First-principles data

When tetragonal GaCd$_{2}$CuTe$_{4}$ (I$\bar{4}$2m) (temperature: 300) is calculated with Boltzmann equation in PET-MAD, on a structure that the potential relaxed and DFT didn't, the wave-like tunneling fraction of κ$_{L}$ at 300 K from the Boltzmann transport equation with a machine learning potential is 1.85 %, the fractional four-phonon scattering rate Γ$_{4}$/Γ$_{tot}$ of heat-carrying phonons at 300 K from the Boltzmann transport equation (BTE) using an ML interatomic potential is 18.4 %, the mean free path above which phonons carry half of the heat at 300 K (Boltzmann transport, machine-learned potential) is 112.7 nm, the phonon thermal conductivity along a at 300 K from the BTE with MLIP force constants is 5.03 W/mK, the lattice thermal conductivity along the b axis at 300 K from the Boltzmann transport equation with a machine-learning potential is 5.03 W/mK and the lattice thermal conductivity along [001] at 300 K obtained by solving the BTE with MLIP force constants is 4.55 W/mK. When rhombohedral NiHgO$_{2}$ (R$\bar{3}$m) (temperature: 300) is calculated with Boltzmann equation in PET-OMat, on a structure that the potential relaxed and DFT didn't, the wave-like tunneling fraction of κ$_{L}$ at 300 K from the Boltzmann transport equation with a machine learning potential is 0.65 %, the fractional four-phonon scattering rate Γ$_{4}$/Γ$_{tot}$ of heat-carrying phonons at 300 K from the Boltzmann transport equation (BTE) using an ML interatomic potential is 7.3 %, the mean free path above which phonons carry half of the heat at 300 K (Boltzmann transport, machine-learned potential) is 67.7 nm, the phonon thermal conductivity along a at 300 K from the BTE with MLIP force constants is 14.07 W/mK, the lattice thermal conductivity along the b axis at 300 K from the Boltzmann transport equation with a machine-learning potential is 14.07 W/mK and the lattice thermal conductivity along [001] at 300 K obtained by solving the BTE with MLIP force constants is 28.41 W/mK.